DFT results

When monoclinic HfTeSe4 (space group #10) is calculated with r2SCAN+D4, the sliding energy barrier is 1.44 meV Å⁻² and the interlayer sliding barrier (at the harder gap if there are two) is 1.44 meV Å⁻².
We ran r²SCAN on tetragonal Ir9Ta2Zr (space group #123) and found that its position of the reflectivity dip is 700 nm and its reflectivity at the dip is 47 %.
We ran r²SCAN on CoPt2 (space group Pnma) and found that its volume magnetization μ_0M is 0.78 T.
When hole transport in orthorhombic WSnO4 is calculated with HSE06+SOC, the S at carrier concentration 1e+18 cm⁻³ and T = 600 K is 771 μV/K, the S at carrier concentration 1e+19 cm⁻³ and T = 600 K is 572 μV/K, the S at carrier concentration 1e+20 cm⁻³ and T = 600 K is 374 μV/K and the S at carrier concentration 1e+21 cm⁻³ and T = 600 K is 177 μV/K.
We ran r²SCAN on cubic FeNi3Se4 (space group #215) and found that its total magnetic moment per atom is 0.0 Bohr magnetons per atom.
When rhombohedral BiY3S6 (space group #148) is calculated with r2SCAN+rVV10, the number of 4d electrons per yttrium atom in filled states is 1.7, the number of 6s electrons per bismuth atom in filled states is 2.0, the occupied Bi 6s band center relative to the valence band maximum is -9.73 eV, the number of 6p electrons per bismuth atom in filled states is 2.1, the number of 3p electrons per sulfur atom in filled states is 4.8 and the occupied S 3p band center relative to the valence band maximum is -2.32 eV.
When a V_Tb center in tetragonal Ti2Tb2O5S2 (space group #139) (at the allowed chemical potentials that minimize its formation energy) is calculated with r2SCAN with HSE06 band edges (remark: further charges may be stable), the formation energy with the Fermi level at midgap is 2.54 eV.
When tetragonal UAs2S6 (space group #84) is calculated with r2SCAN+rVV10, the number of 3p electrons per sulfur atom in filled states is 4.3 and the occupied S 3p band center relative to the valence band maximum is -2.45 eV.
We ran r2SCAN with HSE06 band edges on Cu on Ge's site in stannite Cu2CdGeSe4 (space group I-42m) (in the growth that favours it most) (remark: further charges may be stable) and found that its formation energy at the VBM for charge state -1 is 1.83 eV, its formation energy at the VBM for charge state -2 is 2.87 eV and its formation energy at the VBM for charge state -3 is 4.40 eV.
We ran r2SCAN+rVV10 on orthorhombic CrSI (space group #59) and found that its total magnetic moment per atom is 1.0 Bohr magnetons per atom.
When amorphous 85.2In2O3-14.8WO3 (mol%) is calculated with r²SCAN (remark: a learned potential made the glass), the dielectric constant κ (static) is 17.949.
When Nb12O29(SeO4) (space group C2) is calculated with r²SCAN, the electron effective mass for density of states calculations is 1.8 m_0, the N_c at 300 K is 5.9e+19 cm^-3, the energy difference between the first and second conduction bands is 0.11 eV, the m_h* is 8.5 m_0, the hole DOS mass m_dh is 7.8 m_0 and the N_v at 300 K is 5.5e+20 cm^-3.